compound; symmetry; theory; result
Ag2K2GeS4; Fddd, No. 70; r2SCAN+rVV10; unit cell volume (72 atoms) 1741 Å³
ordered Mg0.5Cd0.5Te; P4/mmm, No. 123; DFT-PBEsol; "cell volume (4 atoms) 106.2 Å³; volume per atom 26.54 Å³"